Compound & Symmetry & Functional & Result \\
\hline
Cu(001) on LaAlO3(11−20) & - & r2SCAN+rVV10 & equilibrium interface separation deq 1.76 Å \\
C30H28Co2N6O10 & P-1 & r2SCAN+rVV10 shifted to the HSE06 gap & principal index of refraction at λ = 589 nm with vibration direction 25° from c 1.61; refractive index n at 589 nm for polarisation normal to (100) 1.79; RI at 589 nm (vibration direction 7° from b) 1.86 \\